First-principles data

Q: What does r2SCAN give for tetragonal V2CuSn (P4/mmm)?
A: The magnitude of the V spin magnetic moment with spin-orbit coupling is 1.79 μ_B.

Q: What does HSE06 give for a neutral vacant Zn site (site 2 of 5) in monoclinic CdZn5O6 (Cm) (calculated in a cell of 24 atoms)?
A: The theoretical largest eigenvalue gap in the neighborhood of the Fermi level is 1.306 eV, the theoretical E_gap (HOMO-LUMO) is 0.092 eV, the total spin moment ms of the cell is 2 μ_B and the largest on-site spin moment is 0.499 μ_B.

Task: estimate the r²SCAN+rVV10 result for orthorhombic PbGdAuTe3 (Cmcm).
Answer: distance to the convex hull 34 meV/atom, atomization energy per atom 3.95 eV atom⁻¹, ρ_calc 8.82 g/cm^3 and formation energy E_f calculated with spin–orbit coupling (SOC) -0.791 eV atom⁻¹

Task: estimate the r²SCAN shifted to the HSE06 gap result for SrIrO4 (C2/c).
Answer: n∞ 2.46, high-frequency dielectric constant ε∞ 6.04, refractive index n (λ = 589 nm) 3.39, optical anisotropy Δn in the long-wavelength limit 0.268, Δn(589 nm) 1.032 and E_onset (direct absorption, α = 1/μm) 1.95 eV

Task: estimate the PBEsol + spin-orbit coupling result for D03 TaW3.
Answer: λe-ph 0.20, relative contribution of the three lowest phonon branches to λ 28 %, critical temperature for superconductivity 0.00 K, Tc^aniso 0.00 K, γ (with electron-phonon mass enhancement) 4.6 mJ/(K² mol of formula units) and N_↑(EF) + N_↓(EF) 0.41 per eV per atom

Task: estimate the r2SCAN result for rhombohedral PbSi3Ge4 (R3m).
Answer: density of states N(E) averaged over approximately EF ± 0.2 eV 0.116 states/eV per atom

Q: What does HSE06 give for Ba incorporated on the K sublattice in rhombohedral KInH (R-3m) (on 1 of 8 sublattice sites) (remark: doubtful: it includes the strain energy of another functional's geometry)?
A: The substitutional energy is -0.18 eV.

Task: estimate the r²SCAN+rVV10 result for the rhombohedral LiIn4P3TeS (11-20) surface (R3m).
Answer: surface formation energy 0.65 J/m2

Q: What does r²SCAN+rVV10 with HSE06 band edges give for a vacant Ni site in hexagonal Cs2Ni3S4 (P63/mmc) (optimal growth conditions for forming the defect) (remark: further charges may be stable)?
A: The defect formation energy at the valence band maximum (q = +2) is 0.35 eV, the defect formation energy at the valence band maximum (q = -1) is 2.58 eV and the defect formation energy at the valence band maximum (q = -2) is 4.54 eV.

Task: estimate the r2SCAN result for monoclinic Li2SeO4·H2O (P21) (remark: signs depend on the cell's orientation).
Answer: piezoelectric stress constant (e34) 0.14 C/m2 and piezoelectric stress constant (e36) 0.00 C/m2

Q: What does r²SCAN+rVV10 give for fcc copper(111)/tetragonal BaNb7O9(001)?
A: The work of separation (WoS) is 1.36 J/m2, the d_min (film–substrate) is 2.48 angstrom and the contact potential difference V_CPD is 1.97 eV.

Q: What does r2SCAN give for the orthorhombic MnFeB2 (001) surface (Amm2)?
A: The surface formation energy is 2.55 J/m2.

Q: What does r2SCAN give for tetragonal ordered In0.2Al0.8P (I-4)?
A: The orientationally averaged effective hole mass (harmonic average) is 0.342 mₑ.

Task: estimate the r²SCAN with HSE06 band edges result for a vacant Nb site in orthorhombic LaMg2NbN4 (Pmn21) (optimal growth conditions for forming the defect) (remark: further charges may be stable).
Answer: defect formation energy at the valence band maximum (q = -3) 14.32 eV, defect formation energy at the valence band maximum (q = -4) 16.17 eV and defect formation energy at the valence band maximum (q = -5) 18.71 eV

Task: estimate the HSE06 result for orthorhombic CaCoRhO4 (Pnma).
Answer: theoretical direct band gap 2.73 eV and theoretical band gap including spin-orbit coupling 2.74 eV

Q: What does r2SCAN give for Be on Si's site next to interstitial O in 4H-SiC (P63mc) (remark: Be_Si–O_i can rearrange into a lower defect; at or just beyond a band edge in HSE06)?
A: The (+1/0) CTL above the VBM is -0.20 eV.

Task: estimate the LDA result for a neutral vacant Sr site (next to 12 Al and 4 Sr) in trigonal ordered Sr0.75Ca0.25Al2 (P3m1) (calculated in a cell of 36 atoms).
Answer: density of states N(E) averaged over approximately EF ± 0.4 eV 0.515 states/eV per atom

Task: estimate the r²SCAN + spin-orbit coupling result for electrons as charge carriers in orthorhombic CaGaB3O7 (Cmme).
Answer: absolute Seebeck coefficient S(T = 300 K) at doping level N = 1e+18 cm⁻³ -435 μV K⁻¹, absolute Seebeck coefficient S(T = 300 K) at doping level N = 1e+19 cm⁻³ -242 μV K⁻¹, absolute Seebeck coefficient S(T = 300 K) at doping level N = 1e+20 cm⁻³ -86 μV K⁻¹ and absolute Seebeck coefficient S(T = 300 K) at doping level N = 1e+21 cm⁻³ -22 μV K⁻¹

Task: estimate the r2SCAN result for orthorhombic LaMg3Ag (Pnma).
Answer: formation energy from the elements -0.16 eV atom⁻¹

Q: What does r2SCAN give for monoclinic Ca2VN3 (C2/c) (absolute temperature 600 K)?
A: The third-order force as a percentage of the second-order force for classical thermal displacements is 18, the percent of heat-carrying phonon scattering due to four-phonon processes is 15 and the percent of lattice heat conduction due to interband phonon tunneling is 38.

Q: What does r2SCAN give for HfZrGa (Fmmm)?
A: The root-mean-square displacement of hafnium atoms along a at 298 K is 0.073 angstrom, the √⟨u_b²⟩ of Hf at 298 K is 0.068 angstrom, the rms displacement of Hf along c at 298 K is 0.075 angstrom, the root-mean-square displacement of zirconium atoms along a at 298 K is 0.075 angstrom, the √⟨u_b²⟩ of Zr at 298 K is 0.077 angstrom and the rms displacement of Zr along c at 298 K is 0.068 angstrom.

Task: estimate the QSGW result for B1 magnesium selenide (ε_biax = -1% in the (001) plane).
Answer: theoretical Eg (direct) 4.638 eV
In the lab, unstrained MgSe (zincblende, F-43m) shows a band gap of 4.0 eV.

Q: What does r2SCAN give for rhombohedral CaY4Se5 (R-3m)?
A: The elastic constant C11 is 119 GPa, the elastic constant C12 is 45.7 GPa, the elastic constant C13 is 57.4 GPa, the elastic constant C33 is 111 GPa, the elastic constant C44 is 59.7 GPa and the elastic constant C14 is 28.4 GPa.

Q: What does r²SCAN+rVV10 give for SbB3O6 (C2)?
A: The ρ_calc is 3.89 g/cm^3, the E_compound − E_competing phases is -23 meV/atom and the atomization energy per atom is 6.20 eV atom⁻¹.

Q: What does r²SCAN+U give for ZnCrF4 (P21/c)?
A: The atomic volume is 12.1 Å^3/atom.

Q: What does r²SCAN+rVV10 give for orthorhombic NpBr3Cl (Pmma)?
A: The occupied Cl 3p band centre relative to the VBM is -2.08 eV.

Task: estimate the r2SCAN result for Cs2Ga2O(BO3)2 (P21/c).
Answer: distance to the convex hull 0.0 meV/atom, atomization energy per atom 5.35 eV atom⁻¹ and ρ_calc 4.22 g/cm^3

Q: What does r2SCAN give for trigonal Sc3CN (P3m1)?
A: The ρ_calc is 3.54 g/cm^3, the E_compound − E_competing phases is 34 meV/atom, the atomization energy per atom is 6.08 eV atom⁻¹ and the DOS at EF is 0.39 per eV per atom.

Task: estimate the PBEsol result for Sn5PbS2Se4 (C2/m).
Answer: bulk elastic modulus 56 GPa

Task: estimate the r²SCAN+rVV10 result for monoclinic potassium tetrabromozincate (P21).
Answer: F_vib including zero-point energy at 50 K 17 meV/atom, F_vib including zero-point energy at 100 K 8 meV/atom, F_vib including zero-point energy at 200 K -23 meV/atom, F_vib including zero-point energy at 298 K -67 meV/atom, F_vib including zero-point energy at 600 K -245 meV/atom and F_vib including zero-point energy at 1000 K -541 meV/atom

Q: What does r2SCAN give for tetragonal La2Rh3CuGa4 (P-4m2)?
A: The elastic constant C11 is 142 GPa, the elastic constant C12 is 92.1 GPa, the elastic constant C13 is 108 GPa, the elastic constant C33 is 149 GPa, the elastic constant C44 is 28.3 GPa and the elastic constant C66 is 0.2 GPa.

Task: estimate the r2SCAN result for orthorhombic YSc5Ga6 (Immm).
Answer: average Bader volume per Y atom 16.3 Å³, average Bader volume per Sc atom 12.4 Å³ and average Bader volume per Ga atom 25.5 Å³